First-principles data

According to r²SCAN, hexagonal MnNiGa (space group P63/mmc) has a site moments (Mn) of 3.75 μB, a site moments (Ni) of 0.36 μB and a site moments (Ga) of -0.07 μB.

At the r2SCAN+U level, TlAgPuBr6 (space group P-31c) shows a site moments (Pu) of 4.08 μB and a site moments (Br) of -0.04 μB.

According to r2SCAN+U, RbCeZn2Cl8 (space group R-3) has a site moments (Ce) of 0.99 μB.

At the r²SCAN level, K6AmO6 (space group R-3) shows a site moments (Am) of 3.37 μB.

According to r²SCAN, TaCo3 (space group I4/mmm) has a site moments (Ta) of -0.24 μB.

According to r2SCAN+rVV10, In2UBr4F2 (space group C2/m) has a site moments (U) of 1.57 μB and a site moments (F) of -0.04 μB.

At the r²SCAN level, Co2RhIr2 (space group P-3m1) shows a site moments (Co) of 2.04 μB, a site moments (Rh) of -0.17 μB and a site moments (Ir) of 0.15 μB.

According to r²SCAN, Cr4AlSi (space group P4/mmm) has a site moments (Al) of -0.07 μB and a site moments (Si) of 0.08 μB.